Calculated properties

[LAK] SrMgSn2Se4 (space group Cmmm), +3% biaxial strain in the (100) plane (remark: doubtful: so small a gap may close between the k-points): photon energy at which the absorption coefficient reaches 10 μm⁻¹ = 1.305 eV, R at 589 nm = 43.50 %, index of refraction at 589 nm = 4.024, optical constant k at λ = 589 nm = 1.802, index of refraction at 193 nm = 1.428, optical constant k at λ = 193 nm = 1.643
[GGA-PBEsol] Cs₂AlGaC₄O₁₂ (space group P1̄): photon energy at which the absorption coefficient reaches 10 μm⁻¹ = 5.186 eV, R at 589 nm = 7.655 %, index of refraction at 589 nm = 1.765, optical constant k at λ = 589 nm = 0.000, index of refraction at 193 nm = 2.140, optical constant k at λ = 193 nm = 0.549
[B3PW91] Sb₂STe₂ (space group P2/m), +2% strain along [010], no Poisson relaxation: photon energy at which the absorption coefficient reaches 10 μm⁻¹ = 1.505 eV, R at 589 nm = 59.95 %, index of refraction at 589 nm = 6.226, optical constant k at λ = 589 nm = 3.158, index of refraction at 193 nm = 0.997, optical constant k at λ = 193 nm = 1.790
[r²SCAN+D3(BJ)] AuO (space group C2/m): photon energy at which the absorption coefficient reaches 10 μm⁻¹ = 0.718 eV, R at 589 nm = 37.27 %, index of refraction at 589 nm = 3.339, optical constant k at λ = 589 nm = 1.570, index of refraction at 193 nm = 1.934, optical constant k at λ = 193 nm = 1.451
[HSE12s] CSe₂ (space group Cmce): photon energy at which the absorption coefficient reaches 10 μm⁻¹ = 2.990 eV, R at 589 nm = 20.82 %, index of refraction at 589 nm = 2.678, optical constant k at λ = 589 nm = 0.000, index of refraction at 193 nm = 1.657, optical constant k at λ = 193 nm = 0.644
[HLE16] 3R-AgAlO₂, -1.5% strain applied along the [112̄0] axis: photon energy at which the absorption coefficient reaches 10 μm⁻¹ = 3.747 eV, R at 589 nm = 12.58 %, index of refraction at 589 nm = 2.099, optical constant k at λ = 589 nm = 0.000, index of refraction at 193 nm = 1.247, optical constant k at λ = 193 nm = 1.039